* Ca3SiS (P3m1): PET-OMat-S (machine-learned potential) unit cell volume (Z = 1) 145.7 Å³
* hcp yttrium: PET-OMat-S (machine-learned potential) unit cell volume 65.71 Å³, number of atoms in the cell 2, volume per atom 32.85 Å³
* MnPtSb (P4/nmm): PBEsol unit cell volume 118.2 Å³, number of formula units Z 2, volume per atom 19.71 Å³
* Mn8CoGa (Pc): r²SCAN unit cell volume (Z = 2) 280.4 Å³, volume per atom 14.02 Å³
* Zr2TaNb5O12 (P1): r²SCAN unit cell volume (20 atoms) 280.9 Å³
* MnGa2 (P4/mmm): r²SCAN unit cell volume (3 atoms) 49.02 Å³, volume per atom 16.34 Å³
* Nb3Se2 (I4/mmm): rev-vdW-DF2 unit cell volume (Z = 2) 194.7 Å³
* La3PbC (Pm-3m): r2SCAN+rVV10 unit cell volume 141.8 Å³, number of formula units Z 1, volume per atom 28.37 Å³
* Ag3NbS4 (P-43m): LDA unit cell volume (Z = 1) 198.1 Å³
* ZrSiC2 (P63mc): PET-OMAD-S (machine-learned potential) unit cell volume (8 atoms) 105.9 Å³
* CsPo (P63/mmc): PBEsol unit cell volume (Z = 2) 213.8 Å³, volume per atom 53.45 Å³
* ScBeAlC2 (P3m1): r²SCAN unit cell volume 51.70 Å³, number of atoms in the cell 5, volume per atom 10.34 Å³